Computed values

germanium-antimony-tellurium glass (17 at.% Ge, 11 at.% Sb and 72 at.% Te); r2SCAN+rVV10 (remark: a learned potential made the glass; this method failed its lab check; its conductivities tend to be low); harmonic (Allen-Feldman) thermal conductivity at 100 K 0.126 W/mK; harmonic (Allen-Feldman) thermal conductivity at 150 K 0.130 W/mK; harmonic (Allen-Feldman) thermal conductivity at 200 K 0.131 W/mK; harmonic (Allen-Feldman) thermal conductivity at 250 K 0.132 W/mK; harmonic (Allen-Feldman) thermal conductivity at 400 K 0.133 W/mK; harmonic (Allen-Feldman) thermal conductivity at 500 K 0.133 W/mK
monoclinic C₅H₅CuIN₃O₂ (space group #14); r2SCAN+rVV10; electron occupation of the 2p subshell per nitrogen atom 3.0; occupied N 2p band center relative to the valence band maximum -7.18 eV; electron occupation of the 1s subshell per hydrogen atom 0.5; occupied H 1s band center relative to the valence band maximum -7.94 eV; electron occupation of the 5p subshell per iodine atom 5.4; occupied I 5p band center relative to the valence band maximum -3.05 eV
orthorhombic Cr2 O6 Pd1 (space group #58), absolute temperature 300 K; r2SCAN+U; a-axis lattice thermal conductivity of a single 100 nm grain 9.0 W/mK; lattice thermal conductivity κL of an individual 100 nm crystallite along the b axis 19 W/mK; single-grain lattice thermal conductivity κl (c axis, 100 nm grain) 16 W/mK
hexagonal MoTe₂(0001)/tetragonal CuAlS₂(101) heterostructure; r2SCAN+rVV10 with HSE06 band edges; barrier height for holes going from MoTe₂ to CuAlS₂ 0.56 eV; barrier height for electrons going from CuAlS₂ to MoTe₂ -1.36 eV
cubic Pd(111) with a hexagonal Ti₃SiC₂(0001) overlayer; r2SCAN+rVV10; separation work 5.55 J/m²; smallest cross-interface atomic separation 2.35 Å; Φ(Ti₃SiC₂) − Φ(Pd) -0.582 eV
tetragonal Ga2 La1 Ni1 Rh1 (space group #129); r²SCAN; resistivity × MFP, worst axis 24.6 ×10⁻¹⁶ Ω m²
tetragonal Ba2 O6 Sn1 Ta1 (space group #123), ε = +1.5% along [110], all other strain components zero; MACE-MPA-0 (machine-learned potential); lowest zone-center optical phonon frequency (negative if imaginary) -106.0 1/cm
B2 MnNi (space group #221); PBEsol+DMFT; largest screened d-shell local moment in the paramagnetic phase 3.535 Bohr magnetons; maximum equal-time d-shell moment 3.686 Bohr magnetons